Simulation summary

[r2SCAN] AuSr2Si (space group Amm2): density of states at the Fermi energy = 0.50 per eV per atom
[r²SCAN+rVV10] Sr5Si2P6 (space group Pbam), at 300 K: median mean free path of heat-carrying phonons = 23 nm, median group speed of heat-conducting phonon modes = 2.5 km/s, median τ_ph (heat carriers) = 9.3 ps
[r²SCAN+U] VBaRbF6 (space group P3m1): mean net atomic charge of Rb from Bader analysis = 0.90 e, mean net atomic charge of Ba from Bader analysis = 1.76 e, mean net atomic charge of V from Bader analysis = 2.10 e, mean net atomic charge of F from Bader analysis = -0.79 e
[r²SCAN shifted to the HSE06 gap] Tl2SrP2O6 (space group C2/m): n_∞ = 1.91, ε_inf = 3.65, index of refraction n for 589 nm light = 1.95, long-wavelength refractive-index anisotropy = 0.027, birefringence Δn at 589 nm = 0.025, Abbe coefficient = 30
[r²SCAN+rVV10] PrMg(110)/AlP(110) stack (remark: this method failed a lab check: work of separation): W_sep = 2.18 J m-2
[r²SCAN+rVV10 and r²SCAN] AgBaTeF (space group P4/nmm): Fröhlich α (electrons) = 1.28, binding energy of the electron polaron = 32 meV, polaron mass for electrons = 0.38 m_e, hole–LO-phonon Fröhlich coupling α_h = 2.41, stabilisation energy of the hole polaron = 62 meV
[TM] Co2Al3 (space group P-3m1): V/N = 13.2 Å^3/atom
[r²SCAN+rVV10 shifted to the HSE06 gap] C8H24Cl2CuN4O8 (space group P-1): absorption threshold for vertical transitions at α = 1 μm⁻¹ = 5.73 eV, calculated optical absorption onset relative to E_g = 2.09 eV, absorption threshold for vertical transitions at α = 10 μm⁻¹ = 5.79 eV, optical absorption coefficient for vertical transitions at a wavelength of 589 nm = 0.00 per μm, theoretical maximum power conversion efficiency of a 0.5 μm thick solar cell from direct absorption = 0.0 %
[HSE06] a-Al28.57Mg14.29O57.14 (at.%), Si dopant on an Al site, arithmetic mean over sites (remark: this method missed its lab check; a learned potential made the glass): vertical transition level (-1 → 0) relative to the valence band maximum = 1.63 eV, E_c − E_vert(-1→0) = 3.54 eV
[r2SCAN] MoTi4 (space group I4/m): V/N = 16.9 Å^3/atom
[HSE06] iron(III) niobate (space group C2/m): cell spin magnetic moment = 30 μB, highest spin magnetic moment among all atomic sites = 4.110 μB
[r2SCAN] TaRuSrO6 (space group P312), (10-11)-oriented surface, 2 O termination above Ta and, on the other side, O termination above O and Ru: average surface formation energy = 0.82 J m-2, energy of filled surface states above the top of the valence band = 1.03 eV, half the trace of the mean surface stress tensor (tensile positive) = 0.6 N/m
[Meep, on r²SCAN with the gap of HSE06] HfF4 (space group C2/c): polarization extinction ratio (PER) of the wire grid at 193 nm = 0.1 dB, pass-axis transmittance of the wire grid at 193 nm = 97 %
[r²SCAN+rVV10] CH3Br (space group Cmc21): V/N = 12.7 Å^3/atom
[r²SCAN+SOC] AuLi3O3 (space group P42/mnm), p-type carriers: max. power factor/τ (T = 300 K) = 6.3 ×10¹⁰ W/(m K² s), max. power factor/τ (T = 600 K) = 7.5 ×10¹⁰ W/(m K² s), max. power factor/τ (T = 900 K) = 7.7 ×10¹⁰ W/(m K² s)
[r2SCAN] In4CuPd3 (space group Im-3m): calculated energy band gap = 0.00 eV
[r2SCAN] Sc2Zn2O5 (space group P-3m1): a = 3.148 Å, lattice constant c = 12.14 Å
[r2SCAN] Cr2LiRb3O8 (space group P-3m1): electron effective mass = 9.50 m_e
[r2SCAN] Hf3Ir2PdAl3 (space group P-62m): absorptive part of the interband relative permittivity at 0.5 eV = 37, absorptive part of the interband relative permittivity at 0.75 eV = 17, absorptive part of the interband relative permittivity at 1 eV = 13, absorptive part of the interband relative permittivity at 1.25 eV = 31, absorptive part of the interband relative permittivity at 1.5 eV = 28, absorptive part of the interband relative permittivity at 2 eV = 25
[r²SCAN+rVV10] C12H12BrP (space group C2/m): C11 = 20.9 GPa, C12 = 9.6 GPa, C13 = 6.8 GPa, C22 = 19.4 GPa, C23 = 6.8 GPa, C33 = 16.5 GPa
[HSE06] ordered Mg0.5Cd0.5Se (space group P-3m1): calculated E_g (direct) = 1.661 eV
[r2SCAN] half-Heusler IrTaGe: maximum TSM electromechanical coupling k² = 0.0 %, largest thin-film piezoelectric coefficient e_31,f = 0.01 C/m2, highest figure of merit for piezoelectric energy harvesting = 0 GPa
[r2SCAN] ZnCuHf (space group Immm): Hf-site V_zz = -10.5 ×10²¹ V/m², electric field gradient asymmetry η at the hafnium nucleus = 0.02, Hf quadrupolar coupling constant C_Q (absolute value) = 852 MHz, highest nuclear quadrupole resonance frequency of hafnium = 183 MHz, Cu-site V_zz = 5.68 ×10²¹ V/m², electric field gradient asymmetry η at the copper nucleus = 0.10
[r2SCAN] Ni7Ge (space group Fm-3m): bulk modulus = 208 GPa
[r2SCAN] GaZn2Ir4Hf (space group P4/mmm): shear modulus = 103 GPa, Young's modulus of elasticity = 269 GPa, negative ratio of transverse to axial strain = 0.31, volumetric mass density = 16.4 g/cm^3, bulk modulus B = 237 GPa, Ranganathan–Ostoja-Starzewski anisotropy index = 0.29
[r²SCAN with HSE06 band edges] pseudocubic Si3P4 (space group P-43m), P on Si's site (remark: further charges may be stable): E(+1/0) - E_VBM = 0.97 eV, donor ionization energy (+1/0) = 0.04 eV
[r2SCAN] YNiIn2 (space group Cmcm), (010) surface, ending in Y over 2 In: mean of the two principal surface stresses (tension positive) = 0.2 N/m
[r²SCAN+rVV10] a-Ge12Se88 (remark: a learned potential made the glass; this method failed its lab check; its conductivities tend to be low): Allen-Feldman thermal conductivity at 300 K = 0.127 W/(m K), thermal diffusivity D at T = 300 K = 0.100 mm²/s
[r2SCAN] MgMn3Rh4 (space group Pmmm): shear modulus = 82.8 GPa, Young's modulus of elasticity = 212 GPa, negative ratio of transverse to axial strain = 0.28, volumetric mass density = 8.87 g/cm^3, bulk modulus B = 163 GPa, Ranganathan–Ostoja-Starzewski anisotropy index = 0.26
[PBEsol] In3Mg2 (space group R-3m) (remark: without LO-TO splitting): maximum zone-center phonon frequency (no LO-TO splitting) = 230 cm⁻¹
[a model fitted to full electron-phonon transport (PBEsol, on bands fitted to HSE06's)] ZnCdMg2S4 (space group I-42m): maximum n-type power factor = 3.4 μW/(cm K²)
[vdW-DF-cx] stibnite antimony trisulfide (space group Pnma): calculated direct gap E_g^dir = 1.21 eV; vs measured: smallest direct gap = 1.72 eV (single crystal, direct, optical absorption)